crystal & symmetry & experiment & functional & result \\
\hline
Fe$_3$O$_4$ & Imma & Fe3O4 (Fd-3m): refractive index = 2.42 (at 589 nm, 298 K) & r²SCAN+U shifted to the HSE06 gap & refractive index extrapolated to infinite wavelength 2.41; high-frequency relative permittivity 5.82; refractive index at a wavelength of 589 nm 2.34; long-wavelength Δn 0.131; Δn at 589 nm 0.180; lowest photon energy with direct absorption coefficient α$_{dir}$ ≥ 1 μm⁻¹ 1.47 eV \\
Ga$_2$CaBr$_8$ & C2/m & - & r²SCAN+rVV10 shifted to the HSE06 gap & refractive index extrapolated to infinite wavelength 1.81; high-frequency relative permittivity 3.29; refractive index at a wavelength of 589 nm 1.85; long-wavelength Δn 0.051; Δn at 589 nm 0.055; V$_d$ 29 \\